K3FrH4 [I4/mmm] / r2SCAN+rVV10 shifted to the HSE06 gap / refractive index extrapolated to infinite wavelength 1.66 / high-frequency relative permittivity 2.74 / real refractive index (589 nm) 1.71 / Δn (long-wavelength limit) 0.013 / 589 nm birefringence 0.015 / Abbe number 16
In4Pd5Ba2 [Fmmm] / r²SCAN / bulk elastic modulus 70 GPa